With r2SCAN meta-GGA, we obtain for the 193Ir Mössbauer parameters of CaIrPtSi$_2$ in I$\bar{4}$m2, no. 119 an Ir IS vs. Ir metal of -0.32 mm/s.

With r2SCAN meta-GGA, we obtain for the 193Ir Mössbauer parameters of CoGa$_2$IrO$_8$ in Cmmm, no. 65 an Ir IS vs. Ir metal of 0.75 mm/s.

With r2SCAN meta-GGA, we obtain for the 193Ir Mössbauer spectrum of Sc3Ir2Ga in P4/mmm an Ir IS vs. Ir metal of 1.17 mm/s.

Calculations on the 193Ir Mössbauer spectrum of TaFe4Ir in F-43m with r2SCAN meta-GGA yield an Ir IS vs. Ir metal of 0.29 mm/s and an Ir quadrupole splitting of 0.00 mm/s.

With r2SCAN meta-GGA, we obtain for the 193Ir Mössbauer parameters of TiIrAuZn in P4mm, no. 99 an Ir IS vs. Ir metal of 0.70 mm/s.

With r2SCAN meta-GGA, we obtain for the 193Ir Mössbauer parameters of IrPt$_4$ in I4/m, no. 87 an Ir IS vs. Ir metal of -0.70 mm/s.

With r²SCAN+rVV10, we obtain for the Mössbauer signal from 193Ir nuclei in IrBi3 in Im-3 an Ir IS vs. Ir metal of -0.68 mm/s.

With r2SCAN meta-GGA, we obtain for the 193Ir Mössbauer parameters of ZrIr$_4$Zn$_2$Sn in P4/mmm, no. 123 an Ir IS vs. Ir metal of -0.53 mm/s.

Calculations on the 193Ir Mössbauer spectrum of CrNiRhIr in Pmm2 with r2SCAN meta-GGA yield an Ir IS vs. Ir metal of 1.08 mm/s.

With r2SCAN meta-GGA, we obtain for the 193Ir Mössbauer spectrum of NiRhIr in Imm2 an Ir IS vs. Ir metal of 0.75 mm/s.